| Compound | Space group | Functional | Result |
|---|---|---|---|
| Cd1 Mn1 O2 | No. 166 | r2SCAN+U | conventional cell volume (hexagonal axes, Z = 6) 288.0 Å³ |
| Rh2 Sc1 Sn1 | No. 123 | r2SCAN | conventional cell volume 65.95 Å³; number of formula units Z 1; volume per atom 16.49 Å³ |
| As1 Pd3 Sr1 | No. 99 | r2SCAN | unit cell volume (5 atoms) 100.5 Å³ |
| Cr1 I3 Rb1 | No. 12 | PET-OMat-S (machine-learned potential) | conventional cell volume 808.9 Å³; number of formula units Z 4 |
| Cu1 Ga3 La1 | No. 107 | MACE-MPA-0 (machine-learned potential) | cell volume V 196.0 Å³; number of formula units Z 2; volume per atom 19.60 Å³ |
| high-temperature tetragonal NbO(PO4) | - | HSE06 | unit cell volume (14 atoms) 171.5 Å³ |
| ordered Hf0.5Ti0.5 | No. 8 | PBEsol | unit cell volume (12 atoms) 230.8 Å³ |
| ordered GaSe0.5S0.5 | No. 164 | MACE-MPA-0+D3(BJ) (machine-learned potential) | unit-cell volume (8 atoms) 188.3 Å³ |
| Ag1 Ni2 O4 | No. 2 | r2SCAN | unit cell volume 159.9 Å³; number of formula units Z 2 |
| Co2 Ge1 Si1 Zr1 | No. 107 | PBEsol | conventional cell volume (Z = 6) 408.6 Å³; volume per atom 13.62 Å³ |
| F6 Li1 Ru1 | No. 148 | PBE | volume of the conventional unit cell (hexagonal axes) 331.7 Å³; number of atoms in the cell 24 |
| Rb1 S2 Se1 Ti1 | No. 2 | r2SCAN+rVV10 | cell volume (10 atoms) 264.8 Å³; volume per atom 26.48 Å³ |
| Lu2Fe2Ge2C | C2/m | r2SCAN | conventional cell volume (14 atoms) 220.2 Å³; volume per atom 15.73 Å³ |
| Fe1 Ni1 Rh2 | No. 119 | r2SCAN | unit cell volume (Z = 2) 102.2 Å³ |
| Nb1 O5 Ta1 | No. 8 | MACE-MPA-0 (machine-learned potential) | unit cell volume 268.5 Å³; number of formula units Z 2 |
| Ca1 In2 Ni2 | No. 12 | PBEsol | unit cell volume 195.9 Å³; number of formula units Z 2 |
| S3 Te1 Zn4 | No. 8 | LDA | unit-cell volume 331.3 Å³; number of formula units Z 2; volume per atom 20.71 Å³ |
| FeCo2Ni | Pmm2 | PBEsol | volume of the conventional unit cell 42.15 Å³; number of atoms in the cell 4 |
| Li4Bi2Al2Se3S5 | P1 | PBEsol | cell volume 372.3 Å³; number of formula units Z 1 |
| Hf2 N4 Nb1 Sc1 | No. 10 | r2SCAN | unit cell volume (Z = 1) 90.40 Å³ |
| In2 N5 Sc2 Y1 | No. 166 | MACE-MPA-0+D3(BJ) (machine-learned potential) | cell volume V (hexagonal axes) 371.5 Å³; number of formula units Z 3; volume per atom 12.38 Å³ |
| Cu1 K4 P2 S8 | No. 2 | r2SCAN+rVV10 | conventional cell volume (Z = 1) 376.6 Å³ |
| SrHgO2 | R-3m | r2SCAN | cell volume V (hexagonal axes, Z = 3) 242.5 Å³; volume per atom 20.21 Å³ |
| Al3 Mo1 Ru4 | No. 123 | PBEsol | unit cell volume (Z = 1) 108.0 Å³ |